Calculated properties

Formula & Space group & Theory & Remark & Magnetic moment [μB per formula unit] \\
\hline
VCrNi$_{2}$ & I$\bar{4}$m2 & r2SCAN meta-GGA & - & 3.31 \\
Ba$_{3}$MoO$_{6}$ & R$\bar{3}$ & r2SCAN meta-GGA & - & 0.00 \\
NbMoO$_{2}$ & P2$_{1}$/c & r2SCAN meta-GGA & - & 0.00 \\
EuCd$_{2}$Sb$_{2}$ & P$\bar{3}$m1 & r2SCAN meta-GGA & - & 6.98 \\
FePdAs & P4/nmm & HSE12s & - & 3.30 \\
Cd$_{3}$SnAs$_{2}$Te$_{2}$ & Pmc2$_{1}$ & DFT (PBEsol) & - & 0.00 \\
BeAlB & F-43m & r2SCAN meta-GGA & - & 0.00 \\
rutile TaO$_{2}$ & - & r2SCAN meta-GGA & - & 0.00 \\
ScZrNi & P4/mbm & r2SCAN meta-GGA & the magnetic order is undecided & 0.77 \\
WFe$_{2}$Ni$_{5}$ & I4/mmm & optB88-vdW & another spin order may be lower & 5.47 \\
Sc$_{8}$CO$_{7}$ & Fm$\bar{3}$m & r2SCAN meta-GGA & - & 0.00 \\
KLiZnO2 & C2/m & HSE06 hybrid DFT & - & 0.00 \\
GdSc$_{2}$ZnN & P4/mmm & DFT (PBEsol) & another spin order may be lower & 7.44 \\
BeCO$_{3}$ & Cc & HSE06 hybrid DFT & - & 0.00 \\
RhTeI & R3m & r2SCAN+rVV10 & - & 0.00 \\
MnVAs$_{2}$Br$_{2}$ & Pm & DFT (PBE) & another spin order may be lower & 4.00 \\
Ti$_{2}$VAs$_{2}$ & I4/mmm & r2SCAN meta-GGA & - & 0.00 \\
LaC$_{9}$ & P$\bar{6}$2m & r2SCAN+rVV10 & - & 0.00 \\
orthorhombic GdScO$_{3}$ & - & DFT (PBEsol) & other calculations of this phase find no net moment & 7.0 \\
Ba$_{2}$Mn$_{2}$Fe$_{7}$GaO$_{16}$ & P2 & r2SCAN+U & - & 0.00 \\
τ-AlMn & - & r2SCAN+rVV10 & other calculations of this phase find no net moment & 2.61 \\
MnCoP & P$\bar{6}$2m & revPBE & - & 2.95 \\
Cs$_{5}$SbO$_{5}$ & Pna2$_{1}$ & r2SCAN meta-GGA & - & 0.00 \\
Cs7Th6Br6Cl25 & R-3 & r2SCAN+rVV10 & - & 0.00 \\